First-principles data

When YAsP₄ (space group P2₁/m, no. 11) is calculated with DFT (r2SCAN), the cell volume V is 253.4 Å³ and the number of atoms in the cell is 12.
We ran DFT-PBEsol on RbIF₆ (space group R-3, no. 148) and found that its volume of the conventional unit cell (hexagonal axes, 24 atoms) is 424.9 Å³.